{"formula": "tetragonal NbMn2Ni9", "sg": "No. 123", "case": "double counting: fixed, bands: r2scan, kelvin: 600", "xc": "r²SCAN+DMFT at 600 K with a fixed double counting, paramagnetic, with an assumed rate for phonons", "resistivity at 600 K by DMFT [μΩ cm]": 119, "Seebeck coefficient at 600 K by DMFT [μV/K]": 10.1}